First-principles data

When Ir2B3 (space group C2/m, monoclinic) is calculated with DFT (r2SCAN), the elastic constant C46 is -27.4 GPa.
When Ti3Si2 (space group P63mc) is calculated with DFT (r2SCAN), the calculated density is 4.35 g/cm^3, the energy relative to competing phases is 27 meV atom⁻¹, the cohesive energy of the solid is 5.46 eV per atom and the DOS at E_F is 0.57 per eV per atom.
We ran DFT (r2SCAN) on Rb2F3 (space group Cmc21, orthorhombic) and found that its width of the fully spin-polarized energy window below the VBM is 0.23 eV and its spin splitting between the conduction band edges is 5.51 eV.
When the (111) surface of YAl (space group Pm-3m) is calculated with DFT (r2SCAN), the workfunction is 3.6 eV.
When InCdPS (space group R3m, rhombohedral) is calculated with DFT (r2SCAN), the elastic stiffness coefficient c33 is 113.7 GPa, the elastic stiffness coefficient c44 is 21.95 GPa, the ν_VRH is 0.324, the longitudinal wave speed c_L in a polycrystal is 4.597 km s⁻¹, the aggregate shear-wave velocity V_S is 2.349 km s⁻¹ and the Debye temperature from elastic wave velocities is 265.7 K.
When Ir2CrMo (space group Pmm2, orthorhombic) is calculated with DFT (r2SCAN), the DOS at E_F with SOC is 0.57 per eV per atom.
We ran DFT (r2SCAN) on RuZrB4 (space group Cmmm, orthorhombic) and found that its unscreened Drude plasma energy is 4.28 eV, its minimum unscreened ħω_p over polarizations is 3.76 eV, its lowest plasmon excitation energy is 22.86 eV, its solar absorptivity of the opaque material is 45 %, its visible light transmission (VLT) through a 10 nm film is 23 % and its hyperbolic window width is 0.00 eV.
When Zn2Ir2Co2TaTi (space group P-4m2, tetragonal) is calculated with DFT (r2SCAN), the EFG V_zz (Ti) is 0.07 ×10²¹ V/m², the magnitude of the Ti quadrupole coupling constant is 0.391 MHz and the max. NQR freq. (Ti) is 0.082 MHz.
When holes in the valence band of Ga4CdP4S (space group R3m, rhombohedral) is calculated with r2SCAN+SOC, the Seebeck coefficient α for a doping density of 1e+18/cm³ at 900 K is 650 uV/K, the Seebeck coefficient α for a doping density of 1e+19/cm³ at 900 K is 452 uV/K, the Seebeck coefficient α for a doping density of 1e+20/cm³ at 900 K is 261 uV/K and the Seebeck coefficient α for a doping density of 1e+21/cm³ at 900 K is 114 uV/K.
When As2S3 (space group P-1, triclinic) (+1.5% strain along [010], no Poisson relaxation) is calculated with sX-LDA, the calculated minimum vertical band gap is 2.648 eV. Experiment gives unstrained As2S3 (phase not stated) a smallest direct gap of 2.8 eV (single crystal, absorption).
When Sr2MgSe3 (space group Pnma) is calculated with r2SCAN+rVV10, the electron effective mass m_e* along the b direction is 0.32 mₑ, the a-axis electron effective mass is 0.50 mₑ and the electron effective mass along c is 0.73 mₑ.
We ran r2SCAN+rVV10 on melt-quenched amorphous Al0.52Si0.48O1.74 (remark: a learned potential made the glass) and found that its mass density (ρ) is 2.64 g/cm^3.